First-principles data

1. VPdAu (space group C2/c): PBEsol+DMFT Sommerfeld coefficient γ 9.216 mJ/(mol K²)